Calculated properties

Ni6AlGe (P4/mmm) / DFT (r2SCAN) / imaginary part of the interband dielectric function at 3 eV 8.4 / imaginary part of the interband dielectric function at 5 eV 7.5
Pd6Ag5Zn (Cmmm) / DFT (r2SCAN) / imaginary part of the interband dielectric function at 0.5 eV 14 / imaginary part of the interband dielectric function at 0.75 eV 11 / imaginary part of the interband dielectric function at 1 eV 15 / imaginary part of the interband dielectric function at 1.25 eV 15 / imaginary part of the interband dielectric function at 1.5 eV 16 / imaginary part of the interband dielectric function at 2 eV 17
Ca2ScAlO (P4/mmm) / DFT (r2SCAN) / imaginary part of the interband dielectric function at 0.5 eV 23 / imaginary part of the interband dielectric function at 0.75 eV 20 / imaginary part of the interband dielectric function at 1 eV 17 / imaginary part of the interband dielectric function at 1.25 eV 18 / imaginary part of the interband dielectric function at 1.5 eV 19 / imaginary part of the interband dielectric function at 2 eV 19
Mn2CoSi (I4/mmm) / DFT (r2SCAN) / imaginary part of the interband dielectric function at 3 eV 22 / imaginary part of the interband dielectric function at 5 eV 8.8
Y3Mg3CuGa2 (P-62m) / DFT (r2SCAN) / imaginary part of the interband dielectric function at 3 eV 8.5 / imaginary part of the interband dielectric function at 5 eV 7.5
Ba2Au4In3Bi (P-4m2) / DFT (r2SCAN) / imaginary part of the interband dielectric function at 0.5 eV 108 / imaginary part of the interband dielectric function at 0.75 eV 53 / imaginary part of the interband dielectric function at 1 eV 38 / imaginary part of the interband dielectric function at 1.25 eV 29 / imaginary part of the interband dielectric function at 1.5 eV 24 / imaginary part of the interband dielectric function at 2 eV 16
Mn2Fe (I4/mmm) / DFT (r2SCAN) / imaginary part of the interband dielectric function at 0.5 eV 82 / imaginary part of the interband dielectric function at 0.75 eV 51 / imaginary part of the interband dielectric function at 1 eV 31 / imaginary part of the interband dielectric function at 1.25 eV 28 / imaginary part of the interband dielectric function at 1.5 eV 31 / imaginary part of the interband dielectric function at 2 eV 29
MgRh2Ga (P4/mmm) / DFT (r2SCAN) / imaginary part of the interband dielectric function at 0.5 eV 17 / imaginary part of the interband dielectric function at 0.75 eV 15 / imaginary part of the interband dielectric function at 1 eV 15 / imaginary part of the interband dielectric function at 1.25 eV 15 / imaginary part of the interband dielectric function at 1.5 eV 16 / imaginary part of the interband dielectric function at 2 eV 16